{"formula": "kalicinite (potassium bicarbonate)", "xc": "r2SCAN+rVV10", "energy above hull (E_hull) [meV per atom]": 0.0, "cohesive energy (E_coh) [eV/atom]": 4.92, "mass density [g/cm^3]": 2.28, "experimental value": "density 2.17 g/cm³ (specific gravity)"}
{"formula": "KMgBr3", "sg": "Pnma", "xc": "r2SCAN", "bulk elastic modulus [GPa]": 21}